First-principles data

orthorhombic Cu2ZnSiS4(010)/6H SiC(10-10) interface by r²SCAN+rVV10 -> closest atomic contact across the interface 1.85 angstrom, interface dipole 0.125 eV
hexagonal MoN(10-10)/t-ZrO2(001) interface by r²SCAN+rVV10 -> closest atomic contact across the interface 1.99 angstrom
SiO2(100) (P4_12_12)/tetragonal CdSnP2(110) interface by r²SCAN+rVV10 -> closest atomic contact across the interface 1.62 angstrom
tetragonal Nb4O5(100)/cubic CaS(100) interface by r²SCAN+rVV10 -> closest atomic contact across the interface 2.23 angstrom, interface dipole 1.64 eV
orthorhombic AuSn4(110)/chalcopyrite AgInTe2(001) interface, coincidence cell 2 by r²SCAN+rVV10 -> closest atomic contact across the interface 2.77 angstrom, interface dipole -1.07 eV
orthorhombic BaPd(010)/tetragonal CaO2(001) interface by r²SCAN+rVV10 -> closest atomic contact across the interface 2.04 angstrom, interface dipole -0.98 eV
orthorhombic PtSi(101)/rhombohedral InSe(0001) interface by r²SCAN+rVV10 -> closest atomic contact across the interface 2.69 angstrom, interface dipole 0.407 eV
cubic Ta3Al2C(100)/HfO2(010) (Pbca) interface by r²SCAN+rVV10 -> closest atomic contact across the interface 1.84 angstrom, interface dipole 0.12 eV
SiO2(110) (I-42d)/tetragonal CuGaSe2(101) interface by r²SCAN+rVV10 -> closest atomic contact across the interface 1.81 angstrom
cubic MgAl2O4(100)/monoclinic Al2O3(100) interface by r²SCAN+rVV10 -> closest atomic contact across the interface 1.84 angstrom
Fm-3m Al(100) on C2/m Lu2Si2O7(110) by r²SCAN+rVV10 -> closest atomic contact across the interface 1.89 angstrom, interface dipole 1.29 eV
cubic AuZn(110)/hexagonal AlN(11-20) interface by r²SCAN+rVV10 -> closest atomic contact across the interface 1.97 angstrom, interface dipole 0.605 eV
cubic MgAl2O4(100)/L-Mg2NF(001) interface by r²SCAN+rVV10 -> closest atomic contact across the interface 1.91 angstrom
MgCu2-type YNi2(110)/inverse perovskite K3AuO(110) interface by r²SCAN+rVV10 -> closest atomic contact across the interface 2.04 angstrom, interface dipole 2.83 eV
I41md TaP(001) on P-62m TaN(10-11) by r²SCAN+rVV10 -> closest atomic contact across the interface 2.04 angstrom, ΔΦ (film relative to the substrate) 0.470 eV
hexagonal Tm(0001)/orthorhombic Rb2PtS2(011) interface by r²SCAN+rVV10 -> closest atomic contact across the interface 2.74 angstrom, interface dipole 2.19 eV
cubic ScPd3(100)/orthorhombic CaZrO3(010) interface by r²SCAN+rVV10 -> closest atomic contact across the interface 2.04 angstrom, interface dipole 0.944 eV
monoclinic Nb2Se(001)/cubic InP(110) interface by r²SCAN+rVV10 -> closest atomic contact across the interface 2.62 angstrom, interface dipole -1.01 eV
C49 ZrSi2(001)/tetragonal Si3Ge(112) [diamond structure (110)] interface by r²SCAN+rVV10 -> closest atomic contact across the interface 2.32 angstrom, interface dipole -0.27 eV
hexagonal NbN(10-10)/tetragonal Ba4Sb2O(001) interface by r²SCAN+rVV10 -> closest atomic contact across the interface 2.70 angstrom, interface dipole 1.80 eV
P63/mmc Ti2InN(0001) on F-43m SiGe(110) by r²SCAN+rVV10 -> closest atomic contact across the interface 2.45 angstrom, interface dipole 0.10 eV
hexagonal Ru(0001)/rhombohedral Bi2Se3(0001) interface by r²SCAN+rVV10 -> closest atomic contact across the interface 2.46 angstrom, interface dipole 0.406 eV
hexagonal Ti(10-11)/tetragonal Bi2OS2(001) interface by r²SCAN+rVV10 -> closest atomic contact across the interface 2.29 angstrom